r2SCAN+rVV10 with HSE06 band edges predicts that N on Te's site in Ga2TeS2 in Cc (remark: further charges may be stable) has an unpaired electron count at charge 0 of 1 and an unpaired electron count at charge -1 of 0.00. r2SCAN with HSE06 band edges predicts that Mg at the Ga position in InGaO3 II has an unpaired electron count at charge +1 of 0.00, an unpaired electron count at charge 0 of 1 and an unpaired electron count at charge -1 of 0.00. r2SCAN with HSE06 band edges gives an As vacancy in BeGeAs2 in I-42d an unpaired electron count at charge +1 of 0.00, an unpaired electron count at charge 0 of 1 and an unpaired electron count at charge -1 of 0.00. r2SCAN with HSE06 band edges gives interstitial Lu in M-type LuTaO4 in C2/c an unpaired electron count at charge +3 of 0.00, an unpaired electron count at charge +2 of 1, an unpaired electron count at charge +1 of 0.00, an unpaired electron count at charge 0 of 1, an unpaired electron count at charge -1 of 0.00 and an unpaired electron count at charge -2 of 1.